La6TaN8 (space group Fm-3m) by r²SCAN -> unit cell volume 1085 Å³, number of atoms in the cell 60